DFT results

[DFT (r2SCAN)] intermetallic FePd2Au3 in P-1, no. 2: total magnetic moment per atom = 0.0 Bohr magnetons per atom
[DFT (r2SCAN)] FeC2N2S2 in C2/m, no. 12, [100] axis strained uniaxially by +1.5% (remark: not the ground state): total magnetic moment per atom = 0.6 Bohr magnetons per atom
[DFT (r2SCAN)] intermetallic MnCu4Sn in F-43m, no. 216: total magnetic moment per atom = 0.0 Bohr magnetons per atom
[r2SCAN+U] CsCeI4 in C2/c: total magnetic moment per atom = 0.2 Bohr magnetons per atom
[DFT (r2SCAN)] Ti2Ag2C in R-3m: total magnetic moment per atom = 0.0 Bohr magnetons per atom
[DFT (PBEsol)] Co2PtNi in Pmma, at 2 GPa: total magnetic moment per atom = 1.1 Bohr magnetons per atom
[DFT (r2SCAN)] intermetallic CoPt2AgAl4 in Pmmm, no. 47: total magnetic moment per atom = 0.1 Bohr magnetons per atom
[r2SCAN+U] gold chromium fluoride (AuCrF3) in P4mm, no. 99: total magnetic moment per atom = 0.0 Bohr magnetons per atom